amorphous silicon-carbon-nitrogen (31 at.% Si, 39 at.% C and 30 at.% N, mass density 3.157 g cm⁻³) by r2SCAN+rVV10 (remark: a learned potential made the glass; this method failed its lab check; its conductivities tend to be low) => Allen-Feldman thermal conductivity (600 K) 1.90 W/(m K)
Ba2MgAs2 in Cmc2_1, orthorhombic, V_Ba, crystallographic site 4a located at 0, 0.04, 0 by r2SCAN+rVV10 with HSE06 band edges => transition level above valence band (-1/-2) 0.24 eV, transition level below conduction band (-1/-2) 1.22 eV
Bi2GaS4Cl in C2/m, monoclinic by r2SCAN+rVV10 => calculated least direct gap 1.74 eV, calculated band gap with spin-orbit coupling 1.55 eV
Cd2ScGe in P4/mmm, tetragonal by PBEsol => calculated band gap 0.0 eV
Na2Pb3S4 in C2/m, monoclinic, temperature: 300 by r2SCAN+rVV10 => lattice thermal conductivity along c at 300 K by the Boltzmann equation in r2SCAN 1.07 W/(m K)
TiV8W3 in P3m1, trigonal by r²SCAN => shear modulus 85.0 GPa, Young's modulus 227 GPa, Poisson ratio 0.33, density 9.82 g/cm³, hydrostatic bulk modulus 225 GPa, universal anisotropy index 0.09
HfTa2 in P6/mmm, hexagonal by r²SCAN => resistivity times mean free path, ρλ (in the basal plane) 7.958 10⁻¹⁶ Ω m², resistivity times mean free path, ρλ (along c) 11.36 10⁻¹⁶ Ω m²
ZrMnGe(010) slab in Pnma, orthorhombic, slab thickness = 5.6 Å by SCAN+rVV10 => density of states within about 0.2 eV of the Fermi level 0.723 states/eV per atom, spin polarisation near the Fermi level 8.02 %, largest spin moment on one atom 3.771 μB
LiCl3 in P2_1/m, monoclinic by r2SCAN+rVV10 => calculated least direct gap 2.35 eV
YGeTe4 in Cmc21 by r2SCAN+rVV10 => states at the Fermi level 0.32 per eV per atom
tetragonal AlInAs2(100) [zincblende (110)] on a polar orthorhombic ZrO2(110) substrate by r2SCAN+rVV10 with HSE06 band edges => valence offset (film less substrate) 3.42 eV, conduction offset (film less substrate) -0.68 eV
Hf(0001) deposited on CaF2(110) (fluorite type) by r2SCAN+rVV10 => spacing 2.32 Å